Within the study of a defect (r²SCAN+rVV10, against HSE06's band edges), interstitial H in Cu2MgSiTe4 (I-42m) is found to have a defect formation energy at mid-gap under the most favorable growth conditions of 1.51 eV. Interstitial H in Hg3W8S16 (P-3m1) was studied in the study of a defect (r²SCAN+rVV10, against HSE06's band edges), where its defect formation energy at mid-gap under the most favorable growth conditions equals 0.94 eV. Within the study of a defect (r²SCAN+rVV10, against HSE06's band edges), Sb on Te's site in Li2InGaTe2Se2 (C2) is found to have a defect formation energy at mid-gap under the most favorable growth conditions of 1.17 eV. Interstitial Ag in ZnSiN2 (P-4m2) was studied in the study of a defect (r²SCAN, against HSE06's band edges), where its defect formation energy at mid-gap under the most favorable growth conditions equals 7.67 eV and its Ag_i formation energy (EF at midgap, elemental Ag reference) equals 7.48 eV. Within the study of a defect (r²SCAN, against HSE06's band edges, with one trapped carrier's self-interaction removed), interstitial Li in X2-scandium oxyorthosilicate is found to have a defect formation energy at mid-gap under the most favorable growth conditions of -0.12 eV and a formation energy of the interstitial with the Fermi level at midgap, referenced to the pure element of -1.46 eV. Ni on Ag's site in Ag2CdSiS4 (I-42m) was studied in the study of a defect (r²SCAN, against HSE06's band edges), where its defect formation energy at mid-gap under the most favorable growth conditions equals 0.83 eV. Within the study of a defect (r²SCAN, against HSE06's band edges, with one trapped carrier's self-interaction removed), a Sc-for-Ge substitution in alpha-magnesium orthogermanate is found to have a defect formation energy at mid-gap under the most favorable growth conditions of 2.51 eV. Within the study of a defect (r²SCAN, against HSE06's band edges), interstitial Ni in aluminum tantalate (C2/m, monoclinic) is found to have a defect formation energy at mid-gap under the most favorable growth conditions of 1.43 eV and a formation energy of the interstitial with the Fermi level at midgap, referenced to the pure element of 1.43 eV. Within the study of a defect (r²SCAN, against HSE06's band edges, with one trapped carrier's self-interaction removed), interstitial H in WLiO3 (P-1, triclinic) is found to have a defect formation energy at mid-gap under the most favorable growth conditions of 0.85 eV. Interstitial H in 2H-MoS2 (P63/mmc) was studied in the study of a defect (r²SCAN+rVV10, against HSE06's band edges), where its defect formation energy at mid-gap under the most favorable growth conditions equals 2.00 eV. Within the study of a defect (r²SCAN, against HSE06's band edges, with one trapped carrier's self-interaction removed), interstitial Co in Ga2Sr3O6 (I4/mmm, tetragonal) is found to have a defect formation energy at mid-gap under the most favorable growth conditions of 2.21 eV and a formation energy of the interstitial with the Fermi level at midgap, referenced to the pure element of 2.21 eV. Interstitial Fe in Ca3MoO6 (R-3) was studied in the study of a defect (r²SCAN, against HSE06's band edges), where its defect formation energy at mid-gap under the most favorable growth conditions equals -0.55 eV and its formation energy of the interstitial with the Fermi level at midgap, referenced to the pure element equals -0.55 eV. Interstitial Na in wurtzite beryllium oxide (P6_3mc, hexagonal) was studied in the study of a defect (r²SCAN, against HSE06's band edges), where its defect formation energy at mid-gap under the most favorable growth conditions equals 6.56 eV and its Na_i formation energy (EF at midgap, elemental Na reference) equals 6.56 eV. V on Al's site in Al4Sb3As (P-43m) was studied in the study of a defect (r²SCAN+rVV10, against HSE06's band edges), where its defect formation energy at mid-gap under the most favorable growth conditions equals 1.47 eV. Within the study of a defect (r²SCAN+rVV10, against HSE06's band edges), a P-for-S substitution in AlGaZnLi2S5 (C222, orthorhombic) is found to have a defect formation energy at mid-gap under the most favorable growth conditions of 1.22 eV. A N-for-O substitution in brownmillerite GaScSr2O5 was studied in the study of a defect (r²SCAN+rVV10, against HSE06's band edges), where its defect formation energy at mid-gap under the most favorable growth conditions equals 1.40 eV.